DFT results

Task: estimate the derived from diffusion Monte Carlo on cohesion (with LDA's fixed nodes) and from the RPA on formation and cohesion (on r2SCAN's orbitals) result for olivine-type disodium tetrafluoroberyllate.
Answer: RPA underbinding in the cohesive energy 0.18 eV per atom

Q: What does derived from diffusion Monte Carlo on cohesion (with LDA's fixed nodes) and from the RPA on formation and cohesion (on r2SCAN's orbitals) give for BaSr2MgSi2O8 (P-3m1)?
A: The RPA underbinding in the cohesive energy is 0.22 eV per atom.